{"formula": "BaMg₂P₂", "sg": "P3̄m1, #164", "case": "element: Ba", "xc": "a learned potential, harmonic, on a structure that the potential relaxed and DFT didn't", "edge ratio ν_high/ν_low of the lowest-lying vibrational band gap predicted by an ML potential (1 for a gapless spectrum)": 1, "zero-point vibrational energy (ZPVE) from a machine-learning interatomic potential [meV/atom]": 39.0, "vibrational entropy at 298 K from a machine-learning potential [J/(mol K)]": 143.0, "average vibrational frequency of Ba from a machine-learning potential [1/cm]": 92, "single-axis rms vibrational amplitude of barium at 298 K with a machine learning interatomic potential [Å]": 0.090}
{"formula": "K₂Pb₂Se₃", "sg": "R3, #146", "xc": "a learned potential, harmonic, on a structure that the potential relaxed and DFT didn't", "edge ratio ν_high/ν_low of the lowest-lying vibrational band gap predicted by an ML potential (1 for a gapless spectrum)": 1, "zero-point vibrational energy (ZPVE) from a machine-learning interatomic potential [meV/atom]": 18.4, "vibrational entropy at 298 K from a machine-learning potential [J/(mol K)]": 329.0}
{"formula": "Li₄Pb₇", "sg": "Immm, #71", "xc": "a learned potential, harmonic, on a structure that the potential relaxed and DFT didn't", "edge ratio ν_high/ν_low of the lowest-lying vibrational band gap predicted by an ML potential (1 for a gapless spectrum)": 2.15, "zero-point vibrational energy (ZPVE) from a machine-learning interatomic potential [meV/atom]": 22.1, "vibrational entropy at 298 K from a machine-learning potential [J/(mol K)]": 524}
{"formula": "BaCdTlH", "sg": "P4/nmm", "xc": "PET-MAD, harmonic (on a structure that the potential relaxed and DFT didn't)", "edge ratio ν_high/ν_low of the lowest-lying vibrational band gap predicted by an ML potential (1 for a gapless spectrum)": 4.6, "zero-point vibrational energy (ZPVE) from a machine-learning interatomic potential [meV/atom]": 40.0, "vibrational entropy at 298 K from a machine-learning potential [J/(mol K)]": 168.0, "harmonic vibrational heat capacity at T = 298 K using a machine-learning force field (MLFF) [J/(mol K)]": 85.6}
{"formula": "Ru2TaGe", "sg": "C2/m", "xc": "a learned potential, harmonic, on a structure that the potential relaxed and DFT didn't", "edge ratio ν_high/ν_low of the lowest-lying vibrational band gap predicted by an ML potential (1 for a gapless spectrum)": 1.02, "zero-point vibrational energy (ZPVE) from a machine-learning interatomic potential [meV/atom]": 30.7, "vibrational entropy at 298 K from a machine-learning potential [J/(mol K)]": 132.8}
{"formula": "CaMgOsH₆", "sg": "F4̄3m, #216", "case": "element: H", "xc": "PET-MAD, harmonic (on a structure that the potential relaxed and DFT didn't)", "edge ratio ν_high/ν_low of the lowest-lying vibrational band gap predicted by an ML potential (1 for a gapless spectrum)": 1.07, "zero-point vibrational energy (ZPVE) from a machine-learning interatomic potential [meV/atom]": 147.0, "vibrational entropy at 298 K from a machine-learning potential [J/(mol K)]": 123.3, "harmonic vibrational heat capacity at T = 298 K using a machine-learning force field (MLFF) [J/(mol K)]": 113.4, "average vibrational frequency of H from a machine-learning potential [1/cm]": 1098, "single-axis rms vibrational amplitude of hydrogen at 298 K with a machine learning interatomic potential [Å]": 0.173}
{"formula": "Ba₂PbCl₆", "sg": "P6̄2m, #189", "xc": "PET-MAD, harmonic (on a structure that the potential relaxed and DFT didn't)", "edge ratio ν_high/ν_low of the lowest-lying vibrational band gap predicted by an ML potential (1 for a gapless spectrum)": 1, "zero-point vibrational energy (ZPVE) from a machine-learning interatomic potential [meV/atom]": 22.0, "vibrational entropy at 298 K from a machine-learning potential [J/(mol K)]": 382.5, "harmonic vibrational heat capacity at T = 298 K using a machine-learning force field (MLFF) [J/(mol K)]": 217.8}
{"formula": "ZnMn₄Fe₂O₇", "sg": "C2/m, #12", "case": "element: Fe", "xc": "PET-OMat, harmonic, on a structure that the potential relaxed and DFT didn't", "edge ratio ν_high/ν_low of the lowest-lying vibrational band gap predicted by an ML potential (1 for a gapless spectrum)": 1, "zero-point vibrational energy (ZPVE) from a machine-learning interatomic potential [meV/atom]": 48.2, "vibrational entropy at 298 K from a machine-learning potential [J/(mol K)]": 335, "average vibrational frequency of Fe from a machine-learning potential [1/cm]": 191, "mean force constant of Fe from a machine-learned potential [N/m]": 135}
{"formula": "Mg₃B₅H₂₁", "sg": "Cc, #9", "xc": "a learned potential, harmonic, on a structure that the potential relaxed and DFT didn't", "edge ratio ν_high/ν_low of the lowest-lying vibrational band gap predicted by an ML potential (1 for a gapless spectrum)": 1.23, "zero-point vibrational energy (ZPVE) from a machine-learning interatomic potential [meV/atom]": 203.5, "vibrational entropy at 298 K from a machine-learning potential [J/(mol K)]": 313}
{"formula": "NaBa₂As", "sg": "R3̄m, #166", "case": "element: Na", "xc": "a learned potential, harmonic, on a structure that the potential relaxed and DFT didn't", "edge ratio ν_high/ν_low of the lowest-lying vibrational band gap predicted by an ML potential (1 for a gapless spectrum)": 1, "zero-point vibrational energy (ZPVE) from a machine-learning interatomic potential [meV/atom]": 15.8, "vibrational entropy at 298 K from a machine-learning potential [J/(mol K)]": 201.6, "average vibrational frequency of Na from a machine-learning potential [1/cm]": 75, "single-axis rms vibrational amplitude of sodium at 298 K with a machine learning interatomic potential [Å]": 0.344}
{"formula": "Tl2HgSe4", "sg": "Cmc21", "xc": "PET-MAD, harmonic (on a structure that the potential relaxed and DFT didn't)", "edge ratio ν_high/ν_low of the lowest-lying vibrational band gap predicted by an ML potential (1 for a gapless spectrum)": 1.49, "zero-point vibrational energy (ZPVE) from a machine-learning interatomic potential [meV/atom]": 19.7, "vibrational entropy at 298 K from a machine-learning potential [J/(mol K)]": 332.5, "harmonic vibrational heat capacity at T = 298 K using a machine-learning force field (MLFF) [J/(mol K)]": 170.1}
{"formula": "K4CuO2Br", "sg": "Cmmm", "xc": "a learned potential, harmonic, on a structure that the potential relaxed and DFT didn't", "edge ratio ν_high/ν_low of the lowest-lying vibrational band gap predicted by an ML potential (1 for a gapless spectrum)": 1.86, "zero-point vibrational energy (ZPVE) from a machine-learning interatomic potential [meV/atom]": 32.6, "vibrational entropy at 298 K from a machine-learning potential [J/(mol K)]": 287.2}
{"formula": "Re₃SnAs₂P₄", "sg": "I4/mmm, #139", "case": "element: Sn", "xc": "a learned potential, harmonic, on a structure that the potential relaxed and DFT didn't", "edge ratio ν_high/ν_low of the lowest-lying vibrational band gap predicted by an ML potential (1 for a gapless spectrum)": 1, "zero-point vibrational energy (ZPVE) from a machine-learning interatomic potential [meV/atom]": 44.6, "vibrational entropy at 298 K from a machine-learning potential [J/(mol K)]": 251, "average vibrational frequency of Sn from a machine-learning potential [1/cm]": 164, "single-axis rms vibrational amplitude of tin at 298 K with a machine learning interatomic potential [Å]": 0.061}
{"formula": "Li2HfWO6", "sg": "R3", "xc": "a learned potential, harmonic, on a structure that the potential relaxed and DFT didn't", "edge ratio ν_high/ν_low of the lowest-lying vibrational band gap predicted by an ML potential (1 for a gapless spectrum)": 1.06, "zero-point vibrational energy (ZPVE) from a machine-learning interatomic potential [meV/atom]": 70.2, "vibrational entropy at 298 K from a machine-learning potential [J/(mol K)]": 182}
{"formula": "Sc₂Se₃ (scandium(III) selenide)", "sg": "Fddd, #70", "xc": "a learned potential, harmonic, on a structure that the potential relaxed and DFT didn't", "edge ratio ν_high/ν_low of the lowest-lying vibrational band gap predicted by an ML potential (1 for a gapless spectrum)": 1, "zero-point vibrational energy (ZPVE) from a machine-learning interatomic potential [meV/atom]": 31.9, "vibrational entropy at 298 K from a machine-learning potential [J/(mol K)]": 163.5}
{"formula": "Mg₅CdS₆", "sg": "P31m, #157", "xc": "a learned potential, harmonic, on a structure that the potential relaxed and DFT didn't", "edge ratio ν_high/ν_low of the lowest-lying vibrational band gap predicted by an ML potential (1 for a gapless spectrum)": 1.07, "zero-point vibrational energy (ZPVE) from a machine-learning interatomic potential [meV/atom]": 44.8, "vibrational entropy at 298 K from a machine-learning potential [J/(mol K)]": 319}
{"formula": "SrPd9Sb2P3", "sg": "P63/mmc", "case": "element: Sr", "xc": "a learned potential, harmonic, on a structure that the potential relaxed and DFT didn't", "edge ratio ν_high/ν_low of the lowest-lying vibrational band gap predicted by an ML potential (1 for a gapless spectrum)": 1.07, "zero-point vibrational energy (ZPVE) from a machine-learning interatomic potential [meV/atom]": 29.5, "vibrational entropy at 298 K from a machine-learning potential [J/(mol K)]": 566, "average vibrational frequency of Sr from a machine-learning potential [1/cm]": 32, "single-axis rms vibrational amplitude of strontium at 298 K with a machine learning interatomic potential [Å]": 0.292}
{"formula": "LaAcAg₂As₄", "sg": "Cm, #8", "xc": "PET-MAD, harmonic (on a structure that the potential relaxed and DFT didn't)", "edge ratio ν_high/ν_low of the lowest-lying vibrational band gap predicted by an ML potential (1 for a gapless spectrum)": 1, "zero-point vibrational energy (ZPVE) from a machine-learning interatomic potential [meV/atom]": 20.3, "vibrational entropy at 298 K from a machine-learning potential [J/(mol K)]": 344.0, "harmonic vibrational heat capacity at T = 298 K using a machine-learning force field (MLFF) [J/(mol K)]": 194.4}
{"formula": "Na₆Mn₅Te₈", "sg": "C2, #5", "xc": "a learned potential, harmonic, on a structure that the potential relaxed and DFT didn't", "edge ratio ν_high/ν_low of the lowest-lying vibrational band gap predicted by an ML potential (1 for a gapless spectrum)": 1, "zero-point vibrational energy (ZPVE) from a machine-learning interatomic potential [meV/atom]": 21.4, "vibrational entropy at 298 K from a machine-learning potential [J/(mol K)]": 844}
{"formula": "Pb₄B₅P₅O₂₄", "sg": "R3, #146", "xc": "a learned potential, harmonic, on a structure that the potential relaxed and DFT didn't", "edge ratio ν_high/ν_low of the lowest-lying vibrational band gap predicted by an ML potential (1 for a gapless spectrum)": 1.14, "zero-point vibrational energy (ZPVE) from a machine-learning interatomic potential [meV/atom]": 102.8, "vibrational entropy at 298 K from a machine-learning potential [J/(mol K)]": 593}
{"formula": "Zr₂Cu", "sg": "I4/mcm, #140", "xc": "PET-MAD, harmonic (on a structure that the potential relaxed and DFT didn't)", "edge ratio ν_high/ν_low of the lowest-lying vibrational band gap predicted by an ML potential (1 for a gapless spectrum)": 1, "zero-point vibrational energy (ZPVE) from a machine-learning interatomic potential [meV/atom]": 24.6, "vibrational entropy at 298 K from a machine-learning potential [J/(mol K)]": 114.0, "harmonic vibrational heat capacity at T = 298 K using a machine-learning force field (MLFF) [J/(mol K)]": 72.0}
{"formula": "BaSr2S3", "sg": "P63/mmc", "xc": "PET-MAD, harmonic, on a structure that the potential relaxed and DFT didn't", "edge ratio ν_high/ν_low of the lowest-lying vibrational band gap predicted by an ML potential (1 for a gapless spectrum)": 1, "zero-point vibrational energy (ZPVE) from a machine-learning interatomic potential [meV/atom]": 28.0, "vibrational entropy at 298 K from a machine-learning potential [J/(mol K)]": 214.2}
{"formula": "K3Au3Bi2", "sg": "R-3m", "xc": "a learned potential, harmonic, on a structure that the potential relaxed and DFT didn't", "edge ratio ν_high/ν_low of the lowest-lying vibrational band gap predicted by an ML potential (1 for a gapless spectrum)": 1, "zero-point vibrational energy (ZPVE) from a machine-learning interatomic potential [meV/atom]": 15.9, "vibrational entropy at 298 K from a machine-learning potential [J/(mol K)]": 409.6}
{"formula": "SmTlPb₂", "sg": "P4/mmm, #123", "case": "element: Sm", "xc": "a learned potential, harmonic, on a structure that the potential relaxed and DFT didn't", "edge ratio ν_high/ν_low of the lowest-lying vibrational band gap predicted by an ML potential (1 for a gapless spectrum)": 1, "zero-point vibrational energy (ZPVE) from a machine-learning interatomic potential [meV/atom]": 13.0, "vibrational entropy at 298 K from a machine-learning potential [J/(mol K)]": 214.8, "average vibrational frequency of Sm from a machine-learning potential [1/cm]": 82, "single-axis rms vibrational amplitude of samarium at 298 K with a machine learning interatomic potential [Å]": 0.111}